Computed values

formula	space group	case	functional	relative energy vs. Pm ordering [meV atom⁻¹]
TlLa$_{2}$NaSe$_{3}$S	No. 12	C2/m ordered phase, 50% dissimilar pairs	DFT-HSE06	8.665